Computed values

According to r2SCAN+D3(BJ), HfS₂Te₄Zr₂ (No. 8) has a cell volume V of 513.2 Å³, a number of formula units Z of 2 and a volume per atom of 28.51 Å³.